Computed values

r2SCAN gives Ga₂Zn₁₅Ba₂ in R3̄m a formation energy of -0.17 eV/atom.
r2SCAN+rVV10 predicts that HgNa₄Sb₂ in R3̄m has an electron effective mass of 0.60 m_e.
r2SCAN predicts that SrAuAl in P213 has a field gradient Vzz (Sr) of 0.41 ×10²¹ V/m², a field gradient's asymmetry (Sr) of 0.00, a quadrupole coupling size (Sr) of 3.01 MHz, a highest NQR line (Sr) of 0.502 MHz, a field gradient Vzz (Al) of 3.66 ×10²¹ V/m² and a field gradient's asymmetry (Al) of 0.00.
r2SCAN gives RuYLa₂Sr in P4/mmm an electrons outside the atoms per formula unit of 0.09.
r2SCAN predicts that ordered Sn₀.₁₂₅Ge₀.₆₂₅Si₀.₂₅ in I4̄ has a lattice constant a of 5.722 Å, a lattice constant c of 11.41 Å, a density of 4.783 g/cm³ and a mean distance to the nearest neighbour of 2.439 Å.
r2SCAN+rVV10 predicts that amorphous Hf88Ti12 oxide (remark: a learned potential made the glass) has a harmonic heat capacity (500 K) of 0.342 J/(g K) and a harmonic heat capacity (600 K) of 0.354 J/(g K).
r2SCAN+rVV10 gives SbOF₃ in Imma a field gradient Vzz (Sb) of 37.5 ×10²¹ V/m², a field gradient's asymmetry (Sb) of 0.38, a quadrupole coupling size (Sb) of 492 MHz, a highest NQR line (Sb) of 144 MHz, a field gradient Vzz (O) of -14.5 ×10²¹ V/m² and a field gradient's asymmetry (O) of 0.82.
HSE06 predicts that Ag₂TlNaTe₂ in P3̄m1 has a theoretical band gap of 1.05 eV.
r2SCAN+U shifted to the HSE06 gap gives CoSr₃Sb₂O₉ in C2/m a theoretical onset above band gap of 1.04 eV, an onset of direct absorption at 10 per μm of 4.27 eV, a direct absorption at 589 nm of 0.00 per μm and an efficiency of an ideal solar cell 0.5 μm thick by direct absorption of 3.1 %.
r2SCAN gives Al₇Ag₂Sr₃ in R3̄m a states at the Fermi level per eV per atom of its element (Sr 4d) of 0.47, a states at the Fermi level per eV per atom of its element (Ag 4d) of 0.050 and a states at the Fermi level per eV per atom of its element (Al 3p) of 0.37.
r2SCAN+rVV10 predicts that Cmcm BaPdS2(110) on C2/m Ga2O3(100) has a work of separation of 0.55 J/m², a shortest distance across of 2.96 Å and an interface dipole of -0.59 eV.
PBEsol gives AlAgZr in P6̄m2 (-0.75% uniaxial strain along [0001]) a density of states within about 0.2 eV of the Fermi level of 0.723 states/eV per atom, a mean Fermi velocity of 3.492 10⁵ m/s, an energy relative to the unstrained cell of 0.395 meV/atom and a uniaxial stress, positive in tension of -0.490 GPa.
r2SCAN+rVV10 predicts that Bi₃AsTe₃ (001) in P2₁/m (Te-terminated, with BiTe beneath) has a surface energy of 0.25 J/m2.
r2SCAN gives ordered Mg₀.₄Cd₀.₆Te in I4̄m2 (remark: doubtful: two programs disagree under PBEsol) a mean linear thermal expansion coefficient at 300 K of 4.792 10⁻⁶/K.
BLYP predicts that Sc₂BaO₂ in I4/mmm has a volume of 25.0 Å³/atom.
r2SCAN gives Al₉FeLa in P6₃/mmc a mean Bader basin volume (La) of 23.4 Å³, a mean Bader basin volume (Fe) of 32.8 Å³ and a mean Bader basin volume (Al) of 15.1 Å³.